DFT results

r²SCAN+rVV10 run on Mn3Rb2Te4 (#72) finished: net moment = 0.00 μB/formula unit
r²SCAN+SOC run on D022 Pt3V (#139) (remark: other calculations of this phase find no net moment) finished: total spin moment = 1.08 μB per formula unit
PBE+U run on NaCoZrF7 (Cmcm) (remark: another spin order may be lower) finished: magnetic moment = 3.0 μB per formula unit
r²SCAN+rVV10 run on Sc5N7 (#123) finished: net moment = 0.00 μB per formula unit
HSE06 run on RuCuC5N6O (I4mm) (remark: another spin order may be lower) finished: net magnetic moment = 1.00 μB per formula unit
revTPSS run on Cu2CoSnSe4 (I-42m) (remark: other calculations of this phase find no net moment) finished: magnetic moment = 2.90 μB per formula unit
PBE+U run on NbMnYO6 (#149) (remark: another spin order may be lower) finished: magnetic moment per formula unit = 3.00 μB
HSE06 run on RhPbF6 (#166) (remark: another spin order may be lower) finished: net moment = 1.00 μB per formula unit
PBEsol run on Pd24CuPr4K3O32 (#44) (remark: 4f moments left out; the magnetic order is undecided) finished: magnetic moment = 0.29 μB/formula unit
HSE06+D3 run on C22F14 (#12) finished: total spin moment = 0.00 μB per formula unit
r²SCAN run on V3Mo2Fe (P4/mmm) finished: total magnetic moment per formula unit = 0.00 μB
PBE run on Sc3Co13B2 (P6/mmm) (remark: another spin order may be lower) finished: net magnetic moment = 14.24 μB/formula unit
r²SCAN run on Am2Ge2O7 (#227) finished: magnetic moment per formula unit = 12.00 μB
r²SCAN+D4 run on N3S3Cl3 (#160) finished: magnetic moment = 0.00 μB/formula unit
MS0 run on CoPtCu2Al4 (P4mm) (remark: another spin order may be lower) finished: total spin moment = 0.77 μB/formula unit
r²SCAN+rVV10 run on L21 Co2MnSb finished: net moment = 6.0 μB/formula unit
r²SCAN run on InRu2Pa2 (#127) finished: net magnetic moment = 0.00 μB per formula unit
r²SCAN run on Mn3SeS2 (#71) finished: magnetic moment = 0.00 μB per formula unit
PBE run on Co3Fe (#25) (remark: another spin order may be lower) finished: net moment = 7.24 μB per formula unit
r²SCAN run on Be2Nb5Si (#140) finished: net moment = 0.00 μB per formula unit
r²SCAN run on NbCo2ScO6 (#146) finished: magnetic moment = 0.00 μB/formula unit
vdW-DF-C09 run on Ti2CoAl3 (Cmmm) finished: magnetic moment per formula unit = 0.03 μB
HSE06 run on AgHg2GaS4 (Pmn21) finished: magnetic moment = 0.00 μB per formula unit
r²SCAN run on AlB2-type MoB2 finished: total spin moment = 0.00 μB per formula unit